Y2Pd3Au4 (C2/m) was studied in r2SCAN, where its reflectance (450 nm) equals 46 %, its reflectance (550 nm) equals 47 %, its reflectance (633 nm) equals 47 % and its reflectance (650 nm) equals 47 %.
Y3RhAu2In3 (P-62m) was studied in r2SCAN, where its reflectance (450 nm) equals 44 %, its reflectance (550 nm) equals 51 %, its reflectance (633 nm) equals 53 % and its reflectance (650 nm) equals 51 %.
ordered RhSb0.25As0.75 (Pm) was studied in r2SCAN, where its reflectance (450 nm) equals 48 %, its reflectance (550 nm) equals 51 %, its reflectance (633 nm) equals 51 % and its reflectance (650 nm) equals 51 %.
Y3PtIn3Si2 (P-62m) was studied in r2SCAN, where its reflectance (450 nm) equals 55 %, its reflectance (550 nm) equals 52 %, its reflectance (633 nm) equals 49 % and its reflectance (650 nm) equals 50 %.
SrIr2Sb2 (C2/m) was studied in r2SCAN, where its reflectance (450 nm) equals 41 %, its reflectance (550 nm) equals 45 %, its reflectance (633 nm) equals 42 % and its reflectance (650 nm) equals 42 %.
Within r2SCAN, MnRh3Al2 (P4/mmm) is found to have a reflectance (450 nm) of 46 %, a reflectance (550 nm) of 53 %, a reflectance (633 nm) of 56 % and a reflectance (650 nm) of 56 %.
PdRhTe (Pnma) was studied in r2SCAN, where its reflectance (450 nm) equals 50 %, its reflectance (550 nm) equals 56 %, its reflectance (633 nm) equals 57 % and its reflectance (650 nm) equals 57 %.
Within r2SCAN, Zn2PbAs2 (P-3m1) is found to have a reflectance (450 nm) of 65 %, a reflectance (550 nm) of 56 %, a reflectance (633 nm) of 56 % and a reflectance (650 nm) of 56 %.
TiPd6Ag (P4/mmm) was studied in r2SCAN, where its reflectance (450 nm) equals 63 %, its reflectance (550 nm) equals 67 %, its reflectance (633 nm) equals 67 % and its reflectance (650 nm) equals 67 %.
Within r2SCAN, Y2Ru2Zn15 (R-3m) is found to have a reflectance (450 nm) of 56 %, a reflectance (550 nm) of 64 %, a reflectance (633 nm) of 64 % and a reflectance (650 nm) of 64 %.
Within r2SCAN, ordered TaGa0.5Al0.5 (Cmcm) is found to have a reflectance (450 nm) of 50 %, a reflectance (550 nm) of 52 %, a reflectance (633 nm) of 54 % and a reflectance (650 nm) of 54 %.
TiMoFe4 (F-43m) was studied in r2SCAN, where its reflectance (450 nm) equals 57 %, its reflectance (550 nm) equals 61 %, its reflectance (633 nm) equals 61 % and its reflectance (650 nm) equals 61 %.
Within r2SCAN+rVV10, Sr2Au2Sb (C2/m) is found to have a reflectance (450 nm) of 46 %, a reflectance (550 nm) of 41 %, a reflectance (633 nm) of 42 % and a reflectance (650 nm) of 42 %.
YCo2As2 (P4/nmm) was studied in r2SCAN, where its reflectance (450 nm) equals 39 %, its reflectance (550 nm) equals 47 %, its reflectance (633 nm) equals 47 % and its reflectance (650 nm) equals 47 %.
Within r2SCAN, La2Cu2Ga3 (Cmcm) is found to have a reflectance (450 nm) of 52 %, a reflectance (550 nm) of 51 %, a reflectance (633 nm) of 53 % and a reflectance (650 nm) of 53 %.
Mn2CuAl (P4mm) was studied in r2SCAN, where its reflectance (450 nm) equals 50 %, its reflectance (550 nm) equals 50 %, its reflectance (633 nm) equals 50 % and its reflectance (650 nm) equals 50 %.
Within r2SCAN, ZrAu6Ga (C2/m) is found to have a reflectance (450 nm) of 57 %, a reflectance (550 nm) of 58 %, a reflectance (633 nm) of 63 % and a reflectance (650 nm) of 64 %.
Within r2SCAN, ScTaRh6 (Fm-3m) is found to have a reflectance (450 nm) of 59 %, a reflectance (550 nm) of 57 %, a reflectance (633 nm) of 60 % and a reflectance (650 nm) of 62 %.
Mg4Pt15In (P4/mmm) was studied in r2SCAN, where its reflectance (450 nm) equals 66 %, its reflectance (550 nm) equals 67 %, its reflectance (633 nm) equals 62 % and its reflectance (650 nm) equals 62 %.
PdPtBi2 (P-3m1) was studied in r2SCAN, where its reflectance (450 nm) equals 59 %, its reflectance (550 nm) equals 67 %, its reflectance (633 nm) equals 71 % and its reflectance (650 nm) equals 72 %.
Sr2Pt4AlGe3 (P-4m2) was studied in r2SCAN, where its reflectance (450 nm) equals 48 %, its reflectance (550 nm) equals 59 %, its reflectance (633 nm) equals 61 % and its reflectance (650 nm) equals 62 %.
MgAg2In2 (P-3m1) was studied in r2SCAN, where its reflectance (450 nm) equals 74 %, its reflectance (550 nm) equals 71 %, its reflectance (633 nm) equals 64 % and its reflectance (650 nm) equals 63 %.
Within r2SCAN, Ca2AgAl7 (P4mm) is found to have a reflectance (450 nm) of 64 %, a reflectance (550 nm) of 61 %, a reflectance (633 nm) of 61 % and a reflectance (650 nm) of 61 %.
Within r2SCAN, La2Pt4AlGe3 (P-4m2) is found to have a reflectance (450 nm) of 44 %, a reflectance (550 nm) of 41 %, a reflectance (633 nm) of 48 % and a reflectance (650 nm) of 49 %.